Calculated properties

formula  symmetry  case  method  remark  result
Al2GaN3  Cm, monoclinic  -  r²SCAN  -  pressure coefficient of the highest-frequency mode 4.2 cm-1/GPa; γ_i of the highest-frequency mode 1.10; minimum Grüneisen coefficient of vibrational modes with wavenumbers of at least 50 cm-1 -0.1; K_0 207 GPa
Na3KS2  P-4m2, tetragonal  -  HSE06+BSE  -  binding energy of the first direct exciton 0.570 eV; lowest bright exciton energy 2.850 eV; real part of the complex refractive index at 589 nm with excitonic effects 2.266
Pb2(SO4)F2  C2/c  Dy on Pb's site  r2SCAN with HSE06 band edges  -  emission FWHM at 300 K for hole capture in charge state -1 0.60 eV
C18H16N4O2S  P1, triclinic  -  r2SCAN+rVV10  -  S-site V_zz 15.6 ×10²¹ V/m²; quadrupole asymmetry parameter for sulfur 0.48; magnitude of the S quadrupole coupling constant 26.2 MHz; highest pure quadrupole resonance frequency of sulfur 13.6 MHz
BiAuTe  C2/c, monoclinic  -  GGA-PBEsol  doubtful: it relaxed to a cell whose proportions differ from the given one's by over 8%  atomic volume 27.1 A^3/atom
WMo3  Cmcm  -  r²SCAN  -  avg. Bader vol. (W) 16.8 Å^3; avg. Bader vol. (Mo) 15.3 Å^3
HfRhLi4O6  C2, monoclinic  -  r²SCAN  -  atomization energy per atom with SOC 5.15 eV per atom
Ag3PtTa2  R-3m, rhombohedral  -  HSEsol  -  calculated band-gap energy 0.00 eV
AlCo6Fe5  Immm, orthorhombic  -  r²SCAN  -  11 component of the elastic stiffness tensor in Voigt notation 385 GPa; 12 component of the elastic stiffness tensor in Voigt notation 143 GPa; 13 component of the elastic stiffness tensor in Voigt notation 75.5 GPa; 22 component of the elastic stiffness tensor in Voigt notation 314 GPa; 23 component of the elastic stiffness tensor in Voigt notation 143 GPa; 33 component of the elastic stiffness tensor in Voigt notation 382 GPa
SnInHf4B2  P-6m2, hexagonal  -  r²SCAN  -  E_f -0.57 eV per atom
Ni2LaGe2  I4/mmm, tetragonal  -  r²SCAN  -  Ge 4s orbital occupancy per atom 1.4; centre of gravity of the occupied Ge 4s states with respect to the Fermi energy -8.98 eV; Ge 4p orbital occupancy per atom 3.0; centre of gravity of the occupied Ge 4p states with respect to the Fermi energy -3.17 eV
SnIrMg  F-43m, cubic  -  r²SCAN  -  G-modulus 37 GPa; modulus of elasticity in tension 101 GPa
Ba2PdPt3Ga4  P-4m2  -  r²SCAN  -  calculated band-gap energy 0.00 eV
Ga2SrBaSi2  P-3m1, trigonal  -  r²SCAN  -  Ba 5p orbital occupancy per atom 6.0; centre of gravity of the occupied Ba 5p states with respect to the Fermi energy -13.83 eV; Ga 4s orbital occupancy per atom 1.1; centre of gravity of the occupied Ga 4s states with respect to the Fermi energy -7.51 eV; Ga 4p orbital occupancy per atom 2.7; centre of gravity of the occupied Ga 4p states with respect to the Fermi energy -3.23 eV
half-Heusler PbPtZr  -  -  r²SCAN  -  electron effective mass m* 0.82 m0
ZnCa2TeO6  R-3, rhombohedral  -  HSE  -  calculated E_g (direct) 4.19 eV; calculated energy gap including spin-orbit interaction 4.15 eV; calculated E_g^dir (with SOC) 4.18 eV
NaNCO  R3m, rhombohedral  -  r²SCAN  -  calculated smallest valence-to-conduction band gap at the same k-point 5.162 eV
SrNb2O6  P21/c  interstitial O  r2SCAN with HSE06 band edges  -  (+3/+2) defect level above the top of the valence band 0.89 eV; (+3/+2) defect level below the bottom of the conduction band 3.64 eV; (0/−2) defect level above the top of the valence band 2.59 eV; (0/−2) defect level below the bottom of the conduction band 1.94 eV
defect chalcopyrite In2ZnTe4  -  valence-band holes  HSE06 + SOC  -  Seebeck coefficient at 600 K and a carrier concentration of 1e+18 cm⁻³ 558 μV K⁻¹; Seebeck coefficient at 600 K and a carrier concentration of 1e+19 cm⁻³ 363 μV K⁻¹; Seebeck coefficient at 600 K and a carrier concentration of 1e+20 cm⁻³ 184 μV K⁻¹; Seebeck coefficient at 600 K and a carrier concentration of 1e+21 cm⁻³ 63 μV K⁻¹
NaBaAs  P-62m  -  r²SCAN  -  E_f -1.07 eV per atom
CeNa3Cs4F12  Im-3m, cubic  -  r²SCAN  -  calculated band-gap energy 0.00 eV
infinite-layer CuSrO2  P4/mmm, tetragonal  -  r²SCAN  -  average DOS within approximately ±0.2 eV of the Fermi level 0.174 states/eV per atom; mean magnitude of the group velocity on the Fermi surface 6.911 10⁵ m/s
Zr2RhIrAs2  Pm  -  r²SCAN  -  B/G ratio 2.50; longitudinal sound velocity 5.24 km/s; transverse sound velocity 2.67 km/s; average sound velocity 3.00 km/s; Debye characteristic temperature 335 K; minimum phonon thermal conductivity 0.83 W/m-K
Ti3Sb  Pm-3n  -  r²SCAN  -  G-modulus 64.2 GPa; modulus of elasticity in tension 164 GPa; negative ratio of transverse to axial strain 0.27; density ρ 6.17 g/cm3; hydrostatic bulk modulus 120 GPa; Ranganathan–Ostoja-Starzewski anisotropy index 0.34
CuBSe2  Pna21, orthorhombic  selenium vacancy (V_Se), Wyckoff position 4a (0.11, 0.14, 0.61)  DD-RSH-CAM  further charges may be stable  (+2/+1) defect level above the top of the valence band 0.81 eV; (+2/+1) defect level below the bottom of the conduction band 2.07 eV; (+1/0) defect level above the top of the valence band 0.83 eV; (+1/0) defect level below the bottom of the conduction band 2.05 eV; (0/−1) defect level above the top of the valence band 1.35 eV; (0/−1) defect level below the bottom of the conduction band 1.52 eV
V2O5  Cmcm, orthorhombic  oxygen vacancy (Vac_O)  HSE  further charges may be stable; From another starting structure this defect rearranged the whole cell, so a lower form exists, its energies are upper limits, and its levels may be wrong  (+2/+1) defect level above the top of the valence band 2.76 eV; (+2/+1) defect level below the bottom of the conduction band 0.94 eV; (+1/0) defect level above the top of the valence band 3.60 eV; (+1/0) defect level below the bottom of the conduction band 0.10 eV
Hf2AgIn  P4/mmm  -  HISS  -  elastic constant C13 90.58 GPa; elastic constant C33 150.8 GPa; elastic constant C44 68.75 GPa; ν_H 0.321; polycrystalline longitudinal sound velocity 3.823 km/s; speed of sound (shear waves, polycrystal) 1.964 km/s
Cu5Ag  P4/mmm, tetragonal  +1.5% [110] uniaxial strain, lateral dimensions fixed  EAM (force field)  -  lowest optical phonon frequency at Γ (imaginary shown as negative) 74.48 1/cm
Ti3Rh2Au3  P-62m  -  r²SCAN  -  G-modulus 66.4 GPa; modulus of elasticity in tension 177 GPa; negative ratio of transverse to axial strain 0.33; density ρ 12.1 g/cm3; hydrostatic bulk modulus 173 GPa; Ranganathan–Ostoja-Starzewski anisotropy index 0.10
Ba3PdGa3  Cmcm  -  r²SCAN  -  Ba 5p orbital occupancy per atom 5.9; centre of gravity of the occupied Ba 5p states with respect to the Fermi energy -14.09 eV; Pd 4d orbital occupancy per atom 9.4; centre of gravity of the occupied Pd 4d states with respect to the Fermi energy -2.99 eV; Ga 4s orbital occupancy per atom 1.4; centre of gravity of the occupied Ga 4s states with respect to the Fermi energy -6.04 eV
SiP2O7  P63/m, hexagonal  -  r²SCAN  -  axial strain ε_a (%) at a volume strain of 1% 0.45; percent change in lattice parameter c per 1% change in volume 0.10
α-CuNa2P2O7  -  -  r2SCAN+U  -  shortest P–O distance 1.49 Å; shortest Cu–O distance 1.95 Å; shortest Na–O distance 2.24 Å